Computed values

crystal; space group; system; theory; surface EA [eV]
marcasite-type RuAs₂; #58; (110)-oriented surface, As termination above As and 2 Ru, from the bulk band edges; DFT-HSE06; 4.7
orthorhombic ordered Sb₂Se₁.₅S₁.₅; #26; (011)-oriented surface, S termination above S, from the bulk band edges; DFT-HSE06; 4.7